[DFT (r2SCAN)] La₂SrTe₂F₄ in I4/mmm: unit cell volume = 382.7 Å³, number of atoms in the cell = 18
[r2SCAN+U+rVV10] NiF₂ in P3̄m1: unit cell volume (Z = 1) = 34.08 Å³, volume per atom = 11.36 Å³
[DFT-PBEsol] InScO₃ in P2/m: unit cell volume = 198.3 Å³, number of formula units Z = 2
[AM05] K2TlIn in F-43m: unit cell volume = 509.0 Å³, number of formula units Z = 4
[DFT-PBEsol] SnPt₄ in I4/m: unit cell volume (Z = 2) = 159.2 Å³, volume per atom = 15.92 Å³
[DFT (r2SCAN)] MgHf2S3 in R3m: unit cell volume (hexagonal axes) = 308.7 Å³, number of atoms in the cell = 18
[DFT-PBEsol] B2 RuTi in Pm3̄m: unit cell volume = 28.24 Å³, number of formula units Z = 1
[r2SCAN+rVV10] PuHCl₄ in P1̄: unit cell volume = 286.4 Å³, number of formula units Z = 2
[DFT (LDA)] cubic CdF₂: unit cell volume (Z = 4) = 147.2 Å³
[DFT (r2SCAN)] Ag2PbP2O7 in P-1: unit cell volume (24 atoms) = 334.3 Å³
[DFT (r2SCAN)] Pt₃V in P6₃/mmc: unit cell volume (8 atoms) = 118.0 Å³
[MACE-MPA-0 (machine-learned potential)] Sn₂SbBr in R3̄m: unit cell volume (hexagonal axes) = 384.9 Å³, number of atoms in the cell = 12
[HISS] half-Heusler PdYbSb: unit cell volume (Z = 4) = 292.4 Å³
[DFT (r2SCAN)] SnCr₂Ge in P2₁/m: unit cell volume = 853.0 Å³, number of atoms in the cell = 48
[EAM (force field)] Cu₈Ag in I4/mmm: unit cell volume = 227.0 Å³, number of formula units Z = 2
[DFT-PBEsol] Ca4Ir2RhPtN4 in Fmmm: unit cell volume = 776.1 Å³, number of formula units Z = 4